{"formula": "tetragonal Ru3W", "sg": "I4/mmm", "xc": "hybrid DFT (HSE06)", "density of states within about 0.2 eV of the Fermi energy [states/eV per atom]": 0.640, "mean Fermi velocity ⟨v_F⟩ [10⁵ m/s]": 6.242}
{"formula": "Sc2O3", "sg": "Pbca", "experimental value": "Sc2O3 (Ia-3): density = 3.8 g/cm³", "xc": "DFT (r2SCAN)", "density ρ [g/cm3]": 3.993, "average nearest-neighbor distance [Å]": 2.062, "cell length a [Å]": 5.332, "b-axis length [Å]": 5.557, "lattice parameter c [Å]": 15.49, "average of the 6 shortest interatomic distances from the Sc site [Å]": 2.132}
{"formula": "tetragonal Zn4AuPd2", "sg": "I4/mmm", "xc": "DFT (r2SCAN)", "ρ × λ (worst axis) [×10⁻¹⁶ Ω m²]": 18.7}
{"formula": "monoclinic In3V2Ti4N3", "sg": "C2/c", "xc": "DFT (r2SCAN)", "number of electrons in occupied 3d states per Ti atom": 2.7, "occupied Ti 3d band center relative to the Fermi level [eV]": -2.64, "number of electrons in occupied 3d states per V atom": 3.8, "occupied V 3d band center relative to the Fermi level [eV]": -2.16, "number of electrons in occupied 5s states per In atom": 1.1, "occupied In 5s band center relative to the Fermi level [eV]": -6.10}
{"formula": "Mn3OF6", "sg": "P1", "xc": "r2SCAN+U", "convex hull distance ΔE_hull [meV per atom]": 76, "density ρ [g/cm3]": 4.02}
{"formula": "Y0.5La0.5LuO3/PbSn0.75Zr0.25O3 heterojunction, (001) orientation, at the in-plane lattice constant of PbSn0.75Zr0.25O3", "xc": "a dielectric-dependent hybrid with spin–orbit coupling", "calculated band gap of Y0.5La0.5LuO3 [eV]": 6.428, "calculated band gap of PbSn0.75Zr0.25O3 [eV]": 3.789}
{"formula": "rhombohedral ZnPd2NiSc4", "sg": "R-3m", "xc": "DFT (r2SCAN)", "Im ε_inter at ħω = 3 eV": 7.5, "Im ε_inter at ħω = 5 eV": 9.1}
{"formula": "beta-NaFeO2-type magnesium silicon nitride", "case": "wavelength: 248, thickness: 2000, diameter: 80, bias: 5, gap: HSE06, bands: semilocal, hole mobility: 5", "xc": "a photodiode's simulation (drift-diffusion from r2SCAN and HSE06, with an input set by hand)", "remark": "with an input set by hand; for evenly absorbed light, since the calculation absorbs none", "photodetector bandwidth [GHz]": 0.74, "J_sat [A/cm²]": 161.7}
{"formula": "Ag4SbBi", "sg": "F-43m", "xc": "DFT (r2SCAN)", "heat of formation [eV atom⁻¹]": 0.15}
{"formula": "trigonal MnPbSrBr6", "sg": "P-31c", "xc": "r2SCAN+U+rVV10 shifted to the HSE06 gap", "static index of refraction (electronic only)": 1.98, "clamped-ion dielectric permittivity ε(∞)": 3.93, "refractive index at 589 nm": 2.05, "Δn (long-wavelength limit)": 0.033, "birefringence at 589 nm": 0.035, "Abbe number": 19}
{"formula": "orthorhombic Au6Ag2Ge", "sg": "Cmmm", "xc": "DFT (r2SCAN)", "ε_1 at 633 nm": -20, "ε_2 at 633 nm": 9.5}
{"formula": "triclinic AuO2F6", "sg": "P-1", "case": "at 1 GPa", "xc": "rev-vdW-DF2", "magnetic moment [μ_B/atom]": 0.11}
{"formula": "monoclinic Ta3In2Cl9", "sg": "C2/m", "case": "V_{Ta}, site 8j at 0.13 0.4 0.14, in the growth that favours it most", "xc": "r2SCAN+rVV10 with HSE06 band edges", "remark": "further charges may be stable", "energy of formation for net charge 0 with the electron chemical potential at the VBM [eV]": 2.81, "energy of formation for net charge -1 with the electron chemical potential at the VBM [eV]": 3.22, "energy of formation for net charge -2 with the electron chemical potential at the VBM [eV]": 3.83, "energy of formation for net charge -3 with the electron chemical potential at the VBM [eV]": 5.37}
{"formula": "CdBeTe2", "sg": "I-42d", "case": "electrons", "xc": "r2SCAN with spin–orbit coupling", "(PF/τ)_max (300 K) [×10¹⁰ W/(m K² s)]": 17, "(PF/τ)_max (600 K) [×10¹⁰ W/(m K² s)]": 53, "(PF/τ)_max (900 K) [×10¹⁰ W/(m K² s)]": 96}
{"formula": "rhombohedral CuEuF6", "sg": "R-3", "xc": "DFT (r2SCAN)", "m_h* (ab plane) [m₀]": 23, "hole effective mass along c [m₀]": 16}
{"formula": "trigonal ScAcTeO6", "sg": "P312", "case": "-2% uniaxial strain along [0001]", "xc": "hybrid DFT (HSE06)", "remark": "without LO-TO splitting", "maximum zone-center phonon frequency (no LO-TO splitting) [cm-1]": 726}
{"formula": "hexagonal Ga3PtMg3Ge2", "sg": "P-62m", "xc": "DFT (PBEsol)", "density of states within about 0.2 eV of the Fermi energy [states/eV per atom]": 0.171}
{"formula": "monoclinic HPbOI", "sg": "C2/m", "case": "isolated sheet, 1 layer", "xc": "DFT-LDA", "energy of cleavage [J m⁻²]": 0.48}
{"formula": "1L WSe2 contacted by ZrC(100)", "xc": "r2SCAN+rVV10", "unrelaxed work of separation W_sep [J m⁻²]": 0.521, "interlayer distance [Å]": 3.164, "contact work function [eV]": 4.098, "vacuum level shift on adding the 2D layer [eV]": -0.032}
{"formula": "monoclinic ordered Sc0.125Al0.875N", "sg": "Cm", "case": "C_{N}, site 4b at 0.03 0.26 0.18", "xc": "r2SCAN with HSE06 band edges", "remark": "further charges may be stable", "unpaired electron count at charge +3": 0.00, "unpaired electron count at charge +1": 0.00, "unpaired electron count at charge 0": 1, "unpaired electron count at charge -1": 0.00}
{"formula": "NiPt5", "case": "(010)-oriented slab, about 12 Å thick, with Ir for the outermost Pt", "xc": "DFT (r2SCAN)", "density of states within about 0.2 eV of the Fermi energy [states/eV per atom]": 1.426}
{"formula": "monoclinic InAgTeS", "sg": "Cc", "case": "Sn_{In}", "xc": "r2SCAN+rVV10 with HSE06 band edges", "unpaired electron count at charge +1": 0.00, "unpaired electron count at charge 0": 1, "unpaired electron count at charge -1": 0.00}
{"formula": "hexagonal H4CrNBr3", "sg": "P6_3", "xc": "DFT (PBEsol)", "heat of formation [eV atom⁻¹]": -0.67}
{"formula": "ThCr2Si2-type SrCo2Si2", "sg": "I4/mmm", "case": "(001) surface, ending in Sr over Si", "xc": "DFT (r2SCAN)", "work function [eV]": 2.67}